Calculated properties

## FePdCu2 (P4mm, no. 99), -2% strain applied along the [100] axis
DFT-PBEsol results
density of states within about 0.2 eV of the Fermi energy: 0.595 states/eV per atom
mean carrier speed at the Fermi energy: 4.420 10⁵ m/s
DOS spin polarization near E_F: -41.95 %
maximum atom-resolved spin moment: 2.733 μ_B
elastic strain energy: 2.863 meV atom⁻¹
uniaxial stress (tension positive): -4.014 GPa

## cubic ZrPt3, +0.75% (001) biaxial strain
DFT-HSE06 results
remark: without LO-TO splitting
maximum zone-center phonon frequency (no LO-TO splitting): 170 cm^-1

## Pb3Sn3Se4S2 (P1, no. 1)
r2SCAN+rVV10 results
ρ: 6.701 g cm⁻³
average nearest-neighbor distance ⟨d_NN⟩: 2.797 Å
unit-cell edge length a: 7.145 Å
lattice parameter b: 7.145 Å
lattice parameter c: 7.975 Å
mean interatomic distance between selenium and its 3 nearest neighbouring atoms: 2.882 Å

## Ga2Te5 (I4/m, no. 87), substitutional Sb on the Te site, 8h site at (0.19, 0.33, 0), under the most favorable growth conditions for the defect
r2SCAN+rVV10 with HSE06 band edges results
remark: further charges may be stable
formation energy at the VBM for charge state -1: 1.64 eV